Simulation summary

1. Ag2SeO4 (Fddd): MACE-MPA-0 (machine-learned potential) volume of the conventional unit cell (56 atoms) 882.4 Å³
2. cubic AlRuFe2 (F-43m): r2SCAN volume of the conventional unit cell (16 atoms) 204.0 Å³